Crystal	Space group	Functional	Result
cubic Y3GaC	Pm-3m	PBEsol	unit cell volume 111.0 Å³; number of atoms in the cell 5; volume per atom 22.20 Å³
Ba3Ga2Si3	Cmcm	r2SCAN	unit cell volume (32 atoms) 889.6 Å³
orthorhombic MgTiN2	Pmmn	PET-OMAD-S (machine-learned potential)	unit cell volume (8 atoms) 94.52 Å³; volume per atom 11.81 Å³
rhombohedral CoHPO3	R-3	r2SCAN+U+rVV10	unit cell volume (hexagonal axes, Z = 6) 388.8 Å³
hexagonal Li2Ba2SbBi	P-6m2	r2SCAN	unit cell volume (6 atoms) 196.8 Å³
tetragonal Ba2CaWO6	I4/m	r2SCAN	unit cell volume (Z = 2) 296.6 Å³
orthorhombic NaAg3O2	Ibam	r2SCAN	unit cell volume 380.4 Å³; number of atoms in the cell 24
Ta2WAu	Ama2	EAM (force field)	unit cell volume 290.3 Å³; number of atoms in the cell 16; volume per atom 18.14 Å³
monoclinic Nb2W3C2N3	Pm	SevenNet-l3i5 (machine-learned potential)	unit cell volume (Z = 1) 107.4 Å³
Y3RhO7	C2221	SevenNet-l3i5 (machine-learned potential)	unit cell volume (Z = 4) 586.7 Å³
monoclinic La2CuRhO6	P21/c	r2SCAN	unit cell volume (Z = 2) 244.6 Å³
monoclinic In3SbTe6	Pm	rev-vdW-DF2	unit cell volume (10 atoms) 314.4 Å³
tetragonal Ba2Au3Sn4As	P-4m2	PBEsol	unit cell volume (Z = 1) 258.9 Å³
Cu2CdSiSTe2Se	Cm	r2SCAN+SOC	unit cell volume 387.2 Å³; number of formula units Z 2
Mg2HgTe3	Cc	r2SCAN	unit cell volume (Z = 4) 823.7 Å³; volume per atom 34.32 Å³
cubic CsRbAgInBr6	F-43m	PBE	unit cell volume 1405 Å³; number of atoms in the cell 40